DFT results

| crystal | symmetry | case | method | remark | result |
|---|---|---|---|---|---|
| NbPt₂ | Immm | biaxial ε∥ = -1.6%, (001) plane | DFT-PBEsol | - | lowest optical phonon frequency at Γ (imaginary shown as negative) 114.9 cm-1 |
| Mg3CdZn2Se6 | Cm | neutral Cd-on-Zn antisite (site 2 of 2), 36-atom cell, from the pure elements | DFT (LDA) | doubtful: it includes the strain energy of another functional's geometry | formation enthalpy 0.02 eV |
| Cu₂HgSe₄Sn | Pmn2₁ | - | r2SCAN + spin-orbit coupling | The undoped crystal's own electrons and holes change the coefficient by 10 μV/K or more up to 10¹⁹ per cm³ at 300 K, up to 10²⁰ at 600 K and up to 10²⁰ at 900 K, and the second set's often at heavier doping and lower temperature too. Those values, of which some even have their sign reversed, hang on the gap, and on giving electrons and holes the same relaxation time. r2SCAN can close a real gap | intrinsic thermopower at 300 K -75 uV/K; intrinsic thermopower at 600 K -66 uV/K; intrinsic thermopower at 900 K -65 uV/K |
| MgZr5Ni6 | Immm | - | DFT-r2SCAN | - | Fermi-level DOS projected onto Zr 4d orbitals (per eV per Zr atom) 0.94; Fermi-level DOS projected onto Ni 3d orbitals (per eV per Ni atom) 0.51 |
| As₂Ni₂Sr | I4/mmm | - | DFT-r2SCAN | - | shear elastic modulus 32.6 GPa; Young's modulus E 83.9 GPa; Poisson's ratio ν 0.29; density ρ 6.46 g/cc; bulk modulus under hydrostatic loading 58.3 GPa; universal elastic anisotropy index 2.0 |
| Y3PdPt2InSn2 | Amm2 | - | DFT-r2SCAN | - | absorptive part ε2 of the interband dielectric function averaged from 800 to 2500 nm 20 |
| Bi₂S₂Se | R3̄m | - | r2SCAN+rVV10 | - | splitting of the top two valence bands 0.43 eV |
| P₆S₁₈Zn₄ | C2/m | - | r2SCAN+rVV10 | - | elastic constant C11 38.7 GPa; elastic constant C12 9.4 GPa; elastic constant C13 7.2 GPa; elastic constant C22 72.0 GPa; elastic constant C23 7.0 GPa; elastic constant C33 28.2 GPa |
| Sb(0001) bonded to CaCO₃(101̄4) | - | - | r2SCAN+rVV10 | this method failed a lab check: a work of adhesion's change between two substrates | work of separation W_sep 0.27 J m⁻²; work of adhesion (capped at twice the metal surface energy) 0.27 J m⁻² |
| CaCuN | P42/mmc | Ca on Cu's site, in the growth that favours it most | r2SCAN with HSE06 band edges | further charges may be stable | E_form at the VBM (q = 0) 2.00 eV |
| CoMn₃Ta₂ | R3̄m | - | DFT-PBEsol | - | spectral reflectance at 589 nm 62.32 %; refractive index at 589 nm 3.510; k (589 nm) 4.113; refractive index at 193 nm 1.308; k (193 nm) 2.497 |
| Li3CeSb2 | P-3m1 | at 300 K | DFT-r2SCAN | - | median phonon mean free path for heat conduction 51 nm; median group velocity of heat-carrying phonons 2.3 km/s; κ-weighted median phonon relaxation time 23 ps |